[vdW-DF] tetragonal Nb2Ru3Al [P4/mmm, #123] (remark: doubtful: it includes the strain energy of another functional's geometry): formation energy = -0.42 eV atom⁻¹
[RPA@r2SCAN] cubic GeH4 [I-43m, #217]: formation energy = 0.12 eV atom⁻¹
[r²SCAN] tetragonal BaLaPt2 [P4/mmm, #123]: formation energy = -1.03 eV atom⁻¹
[TM] tetragonal LaFeGa5 [P4/mmm, #123] (remark: not the ground state; doubtful): formation energy = -0.38 eV atom⁻¹